Computed values

Mg₂Fe₃Ga in R3̄m, no. 166 was studied in AM05 (remark: another spin order may be lower), where its total spin moment per formula unit equals 6.53 μB.
LiGaTe2 in Pna21 was studied in HSE06 hybrid DFT, where its total spin moment per formula unit equals 0.00 μB.
ThVB₄ in Pbam, no. 55 was studied in DFT (PBEsol) (remark: the magnetic order is undecided), where its total spin moment per formula unit equals 0.14 μB.
Within r2SCAN meta-GGA, InTiNbO6 in P42nm is found to have a total spin moment per formula unit of 0.00 μB.